Calculations on Mg3ZnO2S2 (No. 25) with PBEsol (remark: doubtful: the cell and its end members may not have kept one structure) yield an enthalpy of mixing ΔH_mix from the Pmmn end members Mg2OS and Zn2OS of -35.09 meV per atom.